First-principles data

C₉H₁₁NS₃ in No. 1 by DFT (LDA) (remark: doubtful) -> effective mass of electrons 3.85 m₀